Compound  Space group  Functional  Result
orthorhombic Ba₃SrSn₄O₁₂  Pmmm, No. 47  r2SCAN meta-GGA  stiffness coefficient c44 95.4 GPa; stiffness coefficient c55 100 GPa; stiffness coefficient c66 101 GPa
triclinic Bi₂AuF₁₂  P1̄, No. 2  r²SCAN+rVV10  stiffness coefficient c45 0.3 GPa; stiffness coefficient c46 -3.1 GPa; stiffness coefficient c56 -1.3 GPa
monoclinic Sr₃Pt₂Cu₄  C2/m, No. 12  r2SCAN meta-GGA  stiffness coefficient c46 1.5 GPa
BaPt2Si2  C2/c  r2SCAN meta-GGA  stiffness coefficient c11 147 GPa; stiffness coefficient c12 88.5 GPa; stiffness coefficient c13 78.6 GPa; stiffness coefficient c22 138 GPa; stiffness coefficient c23 110 GPa; stiffness coefficient c33 183 GPa
orthorhombic ZrRhIrPt  Pmmm, No. 47  r2SCAN meta-GGA  stiffness coefficient c44 172 GPa; stiffness coefficient c55 176 GPa; stiffness coefficient c66 177 GPa
rhombohedral Ca₂AuN  R3m, No. 160  r2SCAN meta-GGA  stiffness coefficient c11 105 GPa; stiffness coefficient c12 41.5 GPa; stiffness coefficient c13 35.5 GPa; stiffness coefficient c33 113 GPa; stiffness coefficient c44 29.5 GPa; stiffness coefficient c14 0.4 GPa
hexagonal Ti₂MnAl₃  P6₃/mmc, No. 194  r2SCAN meta-GGA  stiffness coefficient c11 247 GPa; stiffness coefficient c12 43.8 GPa; stiffness coefficient c13 53.5 GPa; stiffness coefficient c33 234 GPa; stiffness coefficient c44 92.9 GPa
HgCd(SCN)4  I-4  r2SCAN meta-GGA  stiffness coefficient c16 -0.2 GPa
orthorhombic Ba₃MgIn  Cmcm, No. 63  r2SCAN meta-GGA  stiffness coefficient c11 36.9 GPa; stiffness coefficient c12 9.4 GPa; stiffness coefficient c13 1.9 GPa; stiffness coefficient c22 20.5 GPa; stiffness coefficient c23 9.3 GPa; stiffness coefficient c33 35.0 GPa
triclinic Ba₂UO₂(PO₄)₂  P1̄, No. 2  r2SCAN meta-GGA  stiffness coefficient c44 29.0 GPa; stiffness coefficient c55 32.9 GPa; stiffness coefficient c66 19.8 GPa; stiffness coefficient c14 8.6 GPa; stiffness coefficient c15 -2.0 GPa; stiffness coefficient c16 -5.0 GPa
Ca3ScAu4  P4/mmm  r2SCAN meta-GGA  stiffness coefficient c11 93.6 GPa; stiffness coefficient c12 56.2 GPa; stiffness coefficient c13 49.3 GPa; stiffness coefficient c33 98.7 GPa; stiffness coefficient c44 24.4 GPa; stiffness coefficient c66 32.9 GPa
SrLaMgRuO6  Pc  r2SCAN meta-GGA  stiffness coefficient c46 -1.6 GPa
orthorhombic Sr₃Au₉In₂  Immm, No. 71  r2SCAN meta-GGA  stiffness coefficient c44 21.8 GPa; stiffness coefficient c55 9.8 GPa; stiffness coefficient c66 23.6 GPa
orthorhombic Sr₂Bi₃  Immm, No. 71  r²SCAN+rVV10  stiffness coefficient c11 61.1 GPa; stiffness coefficient c12 39.3 GPa; stiffness coefficient c13 22.4 GPa; stiffness coefficient c22 83.2 GPa; stiffness coefficient c23 8.0 GPa; stiffness coefficient c33 74.3 GPa
BaCo2In3  Cmcm  r2SCAN meta-GGA  stiffness coefficient c44 39.4 GPa; stiffness coefficient c55 41.6 GPa; stiffness coefficient c66 25.3 GPa
tetragonal Ba₈SrIn₄N  I4/m, No. 87  r2SCAN meta-GGA  stiffness coefficient c11 27.2 GPa; stiffness coefficient c12 14.1 GPa; stiffness coefficient c13 12.9 GPa; stiffness coefficient c33 35.9 GPa; stiffness coefficient c44 13.9 GPa; stiffness coefficient c66 8.5 GPa
monoclinic Sr₆S₅  C2/m, No. 12  r²SCAN+rVV10  stiffness coefficient c11 83.5 GPa; stiffness coefficient c12 23.1 GPa; stiffness coefficient c13 28.1 GPa; stiffness coefficient c22 83.7 GPa; stiffness coefficient c23 28.2 GPa; stiffness coefficient c33 78.7 GPa
cubic ordered Hf₀.₅Zr₀.₅Mo₂  F4̄3m, No. 216  r2SCAN meta-GGA  stiffness coefficient c11 278 GPa; stiffness coefficient c12 162 GPa; stiffness coefficient c44 72.3 GPa
Mg2Ir2Sn  Immm  r2SCAN meta-GGA  stiffness coefficient c11 260 GPa; stiffness coefficient c12 128 GPa; stiffness coefficient c13 78.5 GPa; stiffness coefficient c22 318 GPa; stiffness coefficient c23 57.3 GPa; stiffness coefficient c33 114 GPa
monoclinic Ni₂GeF₈  C2/m, No. 12  r²SCAN+U  stiffness coefficient c11 163 GPa; stiffness coefficient c12 31.9 GPa; stiffness coefficient c13 50.2 GPa; stiffness coefficient c22 237 GPa; stiffness coefficient c23 43.1 GPa; stiffness coefficient c33 165 GPa
tetragonal Sr₄GeTe₅  I4, No. 79  r²SCAN+rVV10  stiffness coefficient c11 83.1 GPa; stiffness coefficient c12 18.1 GPa; stiffness coefficient c13 9.3 GPa; stiffness coefficient c33 84.0 GPa; stiffness coefficient c44 12.3 GPa; stiffness coefficient c66 25.0 GPa
triclinic C₃₂H₂₀Cu₂Mo₄N₄O₁₇  P1̄, No. 2  r²SCAN+rVV10  stiffness coefficient c11 47.2 GPa; stiffness coefficient c12 10.0 GPa; stiffness coefficient c13 17.9 GPa; stiffness coefficient c22 38.6 GPa; stiffness coefficient c23 19.5 GPa; stiffness coefficient c33 25.6 GPa
monoclinic ThTe₃  P2₁/m, No. 11  r²SCAN+rVV10  stiffness coefficient c11 67.6 GPa; stiffness coefficient c12 13.2 GPa; stiffness coefficient c13 9.5 GPa; stiffness coefficient c22 69.2 GPa; stiffness coefficient c23 17.8 GPa; stiffness coefficient c33 35.5 GPa
tetragonal CaNbGe  P4/nmm, No. 129  r2SCAN meta-GGA  stiffness coefficient c11 90.8 GPa; stiffness coefficient c12 66.2 GPa; stiffness coefficient c13 38.5 GPa; stiffness coefficient c33 104 GPa; stiffness coefficient c44 50.5 GPa; stiffness coefficient c66 72.2 GPa